[DFT-r2SCAN] YPdZn (space group Cmcm): energy above hull (E_hull) = 20 meV atom⁻¹, atomisation energy per atom = 3.98 eV per atom, electronic DOS g(EF) = 0.50 per eV per atom, Sommerfeld parameter γ from the bare DOS at EF = 3.57 mJ/(mol K²), density = 7.44 g/cm^3